Simulation summary

a-B14Co55Fe31; r2SCAN (remark: a learned potential made the glass; this method failed its lab check); κph at 300 K: 0.98 W m-1 K-1
Cs2SF6 in P-3m1; r2SCAN; occupation n_5p per Cs atom: 6.0; occupied Cs 5p band centre relative to the VBM: -6.42 eV; occupation n_3p per S atom: 1.8; occupied S 3p band centre relative to the VBM: -7.14 eV; occupation n_2p per F atom: 5.5; occupied F 2p band centre relative to the VBM: -3.65 eV
trigonal Na3Ge3SbSi2O14 in P321, trigonal; HSE06; calculated minimum direct band gap: 4.50 eV; calculated band gap with SOC: 4.24 eV
tetragonal Ba4Sb2O (001) on top of tetragonal Bi2O2Se (112); r2SCAN+rVV10; work of separation W_sep: 1.23 J/m²; shortest film–substrate distance: 2.63 Å
trigonal dichromium nitride (10-10) surface in P-31m, trigonal, outermost layer a half-occupied layer of Cr2N, subsurface Cr2N and Cr2N; r2SCAN; mean of the two principal surface stresses (tension positive): 0.3 N/m
tetragonal BeAl2SiN4 in I-42m, tetragonal, point defect P_Si, under the most favorable growth conditions for the defect; r2SCAN with HSE06 band edges; defect formation energy ΔHD,q (q = +1, EF = EV): -3.04 eV; defect formation energy ΔHD,q (q = 0, EF = EV): 1.57 eV
Sr2Sn2AsP in P4mm; r2SCAN; ħω_max: 42 meV
monoclinic CoNb2(P2O7)3 in P21/c, monoclinic; r2SCAN+U; me* along b: 3.7 mₑ; me* at 15° from the ab-plane normal: 9.4 mₑ; effective electron mass at 15° to the a direction: 34 mₑ
monoclinic InTiPSe5 in C2/m, monoclinic; r2SCAN+rVV10; me* along b: 0.50 mₑ; effective electron mass at 6° to the a direction: 10 mₑ; me* at 6° from the ab-plane normal: 25 mₑ
Ba3P2O8 in R-3m; PBEsol; calculated direct gap Eg,dir: 5.363 eV
thortveitite (scandium disilicate), -1.2% biaxial strain parallel to (001); SevenNet-l3i5 (machine-learned potential); strain-induced change in total energy: 2.457 meV atom⁻¹; mean in-plane stress σ∥ (positive = tensile): -2.798 GPa
tetragonal Pt4CuZn5 in P4/mmm, tetragonal; r2SCAN; electric field gradient Vzz at Cu: 1.07 ×10²¹ V/m²; EFG asymmetry parameter η at the Cu site: 0.00; magnitude of CQ(Cu): 5.70 MHz; Cu NQR frequency ν_NQR (highest line): 2.85 MHz
orthorhombic Zn3Se2Te in Imm2, orthorhombic, -3% biaxial strain parallel to (001); LC-ωPBE; calculated direct gap Eg,dir: 6.696 eV
MoSeS on Mo0.5W0.5S2; r2SCAN+rVV10; binding energy between the layers: 17.62 meV/Å^2; van der Waals gap: 3.393 Å; interface dipole: 0.024 eV
HfZrO4 in Pc, Sc on Hf's site next to Sc on Hf's site, an ordered alloy; HSE06; complex binding energy (energy cost of separating the pair) for EF at midgap: -0.15 eV; complex binding energy (energy cost of separating the pair) for EF at the CBM: -0.15 eV; complex binding energy (energy cost of separating the pair) for neutral defects: 1.09 eV
RbPbMoF6 in Imma; r2SCAN+U; electric field gradient Vzz at Rb: -2.29 ×10²¹ V/m²; EFG asymmetry parameter η at the Rb site: 0.98; magnitude of CQ(Rb): 7.38 MHz; Rb NQR frequency ν_NQR (highest line): 4.24 MHz; electric field gradient Vzz at Pb: -21.4 ×10²¹ V/m²; EFG asymmetry parameter η at the Pb site: 0.76